Calculated properties

compound; symmetry; functional; remark; N(E) within ~0.2 eV of EF [states/eV per atom]
AsS (arsenic monosulfide); P63mc; rev-vdW-DF2; doubtful; 0.822